Calculated properties

Calculations on LiCa2NiN2 (P-4m2, No. 115) (double counting: following, bands: r2scan, kelvin: 600, wavelength: 5000) with r²SCAN+DMFT at 600 K with no U on the anions yield a band gap in the paramagnetic state (DMFT optics) of 0.0 eV, a R(5000 nm) from DMFT of 71 % and a DMFT solar absorptance of a flat surface of 73 %.
Calculations on Ti2VO4 (Fdd2, No. 43) (double counting: following, kelvin: 600, wavelength: 365) with r²SCAN+DMFT at 600 K with a U on the anions (remark: as a metal, which may be false) yield a band gap in the paramagnetic state (DMFT optics) of 0.0 eV, a R(365 nm) from DMFT of 6 %, a DMFT solar absorptance of a flat metal surface of 63 % and a daylight transmittance of a 10 nm film of the metal from dynamical mean-field theory of 77 %.